Computed values

Within LDA, Ba2Au (#38) is found to have a cell volume of 235.6 Å³ and a number of atoms in the cell of 6.

Within r2SCAN, β-cobalt aluminide is found to have a cell volume (Z = 1) of 22.46 Å³.